Computed values

r2SCAN gives TiCu3Zn (Cmcm) a wavelength (dip in reflectance) of 480 nm and a reflectance (dip in reflectance) of 42 %.

r2SCAN+rVV10 gives La4Ir2Se (R-3m) a wavelength (dip in reflectance) of 540 nm and a reflectance (dip in reflectance) of 27 %.

r2SCAN gives YHfRu2 (P4/mmm) a wavelength (dip in reflectance) of 430 nm and a reflectance (dip in reflectance) of 40 %.

r2SCAN+rVV10 gives SrScAs (I4/mmm) a wavelength (dip in reflectance) of 650 nm and a reflectance (dip in reflectance) of 21 %.